Computed values

With r2SCAN+rVV10 with HSE06 band edges, we obtain for cubic TiN (100) on trigonal PtS$_2$ (0001) (remark: this method failed a lab check: a barrier's change between two metals on one substrate) an electron barrier of 0.431 eV and a hole barrier of 0.769 eV.
Calculations on TiSi2 on CdS(10-10) with r2SCAN with HSE06 band edges (remark: this method failed a lab check: a barrier's change between two contacts on one III–V crystal; this method failed a lab check: a barrier's change between two nitrides or other such compounds on Si or Ge) yield an electron barrier of 0.16 eV and a hole barrier of 2.00 eV.
With r2SCAN+rVV10 with HSE06 band edges, we obtain for the LaAlO$_3$ (10$\bar{1}$4) (rhombohedral perovskite structure)/Cu$_3$Au (111) interface an electron barrier of 1.77 eV.
Calculations on Fm-3m Ir(100) on I-4 Cu2ZnGeTe4(001) with r2SCAN+rVV10 with HSE06 band edges (remark: this method failed a lab check: a barrier's change between two metals on one substrate) yield an electron barrier of 0.140 eV and a hole barrier of 0.249 eV.
Calculations on a NbC contact to GaN (0001) with r2SCAN with HSE06 band edges (remark: this method failed its lab check) yield an electron barrier of 1.32 eV and a hole barrier of 1.83 eV.
Calculations on the In$_2$O$_3$ (110) (bixbyite structure)/Ru (0001) interface with r2SCAN+rVV10 with HSE06 band edges yield an electron barrier of -0.22 eV.
Calculations on substitutional Ga on the Si site at the type-A CoSi$_2$/Si(111) interface (incorporated dose: 1.95x10^14 at/cm2) with r²SCAN (remark: an idealized interface; this method failed its lab check) yield an electron barrier of 0.40 eV and a hole barrier of 0.37 eV.
Calculations on a PdCoO$_2$ contact to Si (111) with r2SCAN with HSE06 band edges (remark: this method failed a lab check: a barrier's change between two nitrides or other such compounds on Si or Ge) yield an electron barrier of 0.207 eV and a hole barrier of 0.912 eV.